Ruddlesden–Popper O7Sr3V2 by r²SCAN+U -> splitting (bipolar) 0.00 eV